First-principles data

| crystal | symmetry | theory | result |
|---|---|---|---|
| tetragonal KCu₄Se₃ | P4/mmm | rev-vdW-DF2 | unit cell volume (8 atoms) 155.0 Å³ |
| ScPdAg | Fmm2 | DFT-PBEsol | unit cell volume 206.0 Å³; number of atoms in the cell 12 |
| zinc-blende AlAs | F-43m | DFT-PBE | unit cell volume 188.7 Å³; number of atoms in the cell 8 |
| monoclinic AgWS₂I | P2/c | r2SCAN+rVV10 | unit cell volume 954.4 Å³; number of formula units Z 8 |
| Hg4SSeTe2 | Amm2 | r2SCAN0 | unit cell volume 493.3 Å³; number of atoms in the cell 16 |
| cubic TaCo₄Cu | F4̄3m | DFT-PBEsol | unit cell volume 276.0 Å³; number of atoms in the cell 24 |
| orthorhombic AlInSc₃N₅ | Imm2 | DFT-PBEsol | unit cell volume (20 atoms) 219.1 Å³ |
| SrAuAs | P-6m2 | TM | unit cell volume 73.12 Å³; number of atoms in the cell 3 |
| hexagonal Ta₃Co₃Ge₂Si | P6̄2m | DFT-PBEsol | unit cell volume 121.4 Å³; number of atoms in the cell 9 |
| HfZrMo2W2 | Imm2 | SevenNet-0 (machine-learned potential) | unit cell volume 222.0 Å³; number of formula units Z 2; volume per atom 18.50 Å³ |
| ZnCN2 | R-3m | vdW-DF3-opt1 | unit cell volume (hexagonal axes, Z = 3) 125.9 Å³ |
| orthorhombic Nd₃Sb₂Se | Immm | r2SCAN+rVV10 | unit cell volume 364.2 Å³; number of formula units Z 2 |